DFT results

Pb₂Pd₃O₉ in I23
functional: Meep, on r2SCAN
wire-grid extinction ratio at 365 nm: 22.7 dB
wire-grid transmittance at 365 nm: 68 %